{"formula": "RbBiGeS4", "sg": "P21/c", "xc": "r²SCAN+rVV10", "volume of the unit cell (28 atoms) [Å³]": 753.5}
{"formula": "MoO₂Br₂", "sg": "Pmm2", "xc": "r²SCAN+rVV10", "volume of the unit cell [Å³]": 124.6, "number of atoms in the cell": 5}
{"formula": "Zr2S2SeTe", "sg": "P3m1", "xc": "HSE06+D3(BJ)", "volume of the unit cell (6 atoms) [Å³]": 141.4, "volume per atom [Å³]": 23.57}
{"formula": "PdPt₂Si₄", "sg": "R3̄m", "xc": "MACE-MPA-0 (machine-learned potential)", "volume of the unit cell (hexagonal axes, Z = 3) [Å³]": 336.7}
{"formula": "coesite (SiO2)", "sg": "C2/c", "xc": "PBEsol", "volume of the unit cell (Z = 16) [Å³]": 562.4, "volume per atom [Å³]": 11.72}
{"formula": "tetragonal HfO₂", "xc": "LDA", "volume of the unit cell (Z = 2) [Å³]": 63.41}
{"formula": "GaS", "sg": "R-3m", "xc": "rev-vdW-DF2", "volume of the unit cell (hexagonal axes) [Å³]": 263.0, "number of atoms in the cell": 12}
{"formula": "HfNb₃V₂N₆", "sg": "P3m1", "xc": "PET-OMAD-S (machine-learned potential)", "volume of the unit cell (Z = 1) [Å³]": 118.9}
{"formula": "Zr₅Pb₂C₃", "sg": "R3̄m", "xc": "r2SCAN", "volume of the unit cell (hexagonal axes, 30 atoms) [Å³]": 525.9, "volume per atom [Å³]": 17.53}
{"formula": "Y₃Ga", "sg": "I4̄", "xc": "r2SCAN", "volume of the unit cell [Å³]": 920.3, "number of atoms in the cell": 32}
{"formula": "KAsTe2", "sg": "C2", "xc": "r²SCAN+rVV10", "volume of the unit cell (Z = 4) [Å³]": 565.6}
{"formula": "LiAcPH", "sg": "P4/nmm", "xc": "r2SCAN", "volume of the unit cell [Å³]": 148.3, "number of formula units Z": 2}
{"formula": "SrPd₅", "sg": "P6/mmm", "xc": "r2SCAN", "volume of the unit cell (6 atoms) [Å³]": 111.4}
{"formula": "Hf₄Pb₄C₅Ge₃", "sg": "P3m1", "xc": "rev-vdW-DF2", "volume of the unit cell (16 atoms) [Å³]": 334.6}
{"formula": "ZrSeS", "sg": "Cm", "xc": "r²SCAN+rVV10", "volume of the unit cell (Z = 8) [Å³]": 592.8, "volume per atom [Å³]": 24.70}
{"formula": "Ce2AlGe6", "sg": "C2/m", "xc": "r2SCAN", "volume of the unit cell [Å³]": 766.8, "number of atoms in the cell": 36, "volume per atom [Å³]": 21.30}
{"formula": "HfMn₂Sb₂", "sg": "I4/mmm", "xc": "HSE06", "volume of the unit cell [Å³]": 214.6, "number of formula units Z": 2, "volume per atom [Å³]": 21.46}
{"formula": "InZn₄Al₂", "sg": "C2/m", "xc": "PBEsol", "volume of the unit cell (Z = 2) [Å³]": 233.3}
{"formula": "Cs₄Sn₂BrCl₃I₄", "sg": "C2/m", "xc": "HSE06", "volume of the unit cell [Å³]": 1254, "number of formula units Z": 2, "volume per atom [Å³]": 44.78}
{"formula": "CoAg₂Cu", "sg": "C2/m", "xc": "EAM (force field)", "volume of the unit cell (8 atoms) [Å³]": 116.8}
{"formula": "MnFe₂Pt₂Ni", "sg": "P4/mmm", "xc": "PET-OMat-S (machine-learned potential)", "remark": "not the ground state", "volume of the unit cell [Å³]": 80.61, "number of formula units Z": 1, "volume per atom [Å³]": 13.44}
{"formula": "OsB₂", "sg": "R3̄m", "xc": "r2SCAN", "volume of the unit cell (hexagonal axes) [Å³]": 81.09, "number of atoms in the cell": 9}
{"formula": "Ge₃Si", "sg": "P3m1", "xc": "Tersoff (force field)", "volume of the unit cell [Å³]": 175.5, "number of formula units Z": 2, "volume per atom [Å³]": 21.93}
{"formula": "CdCuSi", "sg": "P6₃/mmc", "xc": "PBE", "volume of the unit cell [Å³]": 104.0, "number of formula units Z": 2}
{"formula": "Zn₂SeTe", "sg": "P4̄m2", "xc": "LDA", "volume of the unit cell (4 atoms) [Å³]": 98.06}
{"formula": "In₅N₂As₂Sb", "sg": "R3m", "xc": "r2SCAN", "volume of the unit cell (hexagonal axes, Z = 3) [Å³]": 720.9, "volume per atom [Å³]": 24.03}
{"formula": "TiGeTe", "sg": "P4/nmm", "xc": "r²SCAN+rVV10", "volume of the unit cell (6 atoms) [Å³]": 124.5}
{"formula": "La₃AuO₆", "sg": "P2/m", "xc": "r2SCAN", "volume of the unit cell (Z = 1) [Å³]": 155.1}
{"formula": "CsF₂", "sg": "I4/mmm", "xc": "PET-OMAD-S (machine-learned potential)", "volume of the unit cell (Z = 2) [Å³]": 121.5, "volume per atom [Å³]": 20.26}
{"formula": "ScAlN₂", "sg": "R3m", "xc": "PBEsol", "volume of the unit cell (hexagonal axes) [Å³]": 148.2, "number of atoms in the cell": 12, "volume per atom [Å³]": 12.35}
{"formula": "Mg2PbP2", "sg": "P-3m1", "xc": "r²SCAN+rVV10", "volume of the unit cell (Z = 1) [Å³]": 112.6}
{"formula": "La₂SnN₂Se₂", "sg": "I4/mmm", "xc": "r2SCAN", "volume of the unit cell (Z = 2) [Å³]": 280.5}